Calculations on CuLaC2 (Amm2) with PET-OMat-S (machine-learned potential) yield a unit cell volume of 115.7 Å³ and a number of atoms in the cell of 8.
Calculations on ordered SrS0.5Te0.5 (R-3m) with PET-OMAD-S (machine-learned potential) yield a unit cell volume (hexagonal axes) of 371.8 Å³, a number of atoms in the cell of 12 and a volume per atom of 30.99 Å³.
Calculations on BiSbTe3 (R3m) with PBE+D3(BJ) yield a unit cell volume (hexagonal axes, 15 atoms) of 487.8 Å³ and a volume per atom of 32.52 Å³.
Calculations on MgAu6Sb (P4/mmm) with r²SCAN+rVV10 yield a unit cell volume of 144.2 Å³ and a number of atoms in the cell of 8.
Calculations on IrCdF6 (R-3) with hybrid DFT (HSE06) yield a unit cell volume (hexagonal axes) of 363.7 Å³ and a number of formula units Z of 3.
Calculations on TiCaO3 (P4mm) with r²SCAN+rVV10+SOC yield a unit cell volume (Z = 1) of 57.83 Å³.
Calculations on ScGa2In3N6 (C2/m) with DFT (PBEsol) yield a unit cell volume of 271.9 Å³ and a number of atoms in the cell of 24.
Calculations on cubic ZrBaO3 (Pm-3m) with MACE-MPA-0 (machine-learned potential) yield a unit cell volume of 77.11 Å³, a number of formula units Z of 1 and a volume per atom of 15.42 Å³.
Calculations on BiSeI (Pnma) with DFT (PBEsol) yield a unit cell volume of 383.3 Å³ and a number of atoms in the cell of 12.
With GFN1-xTB (tight binding), we obtain for AlIn5N6 (Cm) a unit cell volume (Z = 2) of 395.3 Å³ and a volume per atom of 16.47 Å³.
Calculations on HfSF2 (P4/mmm) with r²SCAN+SOC yield a unit cell volume of 82.53 Å³ and a number of formula units Z of 1.
Calculations on Al4NiPt3 (R3) with EAM (force field) yield a unit cell volume (hexagonal axes) of 355.6 Å³ and a number of formula units Z of 3.
Calculations on Bi2I4O13 (P2_12_12_1) with hybrid DFT (HSE06) yield a unit cell volume of 1233 Å³ and a number of atoms in the cell of 76.
Calculations on FeO (C2/c) with r²SCAN+U yield a unit cell volume (Z = 4) of 84.24 Å³ and a volume per atom of 10.53 Å³.
Calculations on Au5Ag3V2 (Amm2) with DFT (r2SCAN) yield a unit cell volume of 340.4 Å³ and a number of formula units Z of 2.
Calculations on GaNi4Y2Ge3 (P-4m2) with DFT (PBEsol) yield a unit cell volume of 154.8 Å³ and a number of formula units Z of 1.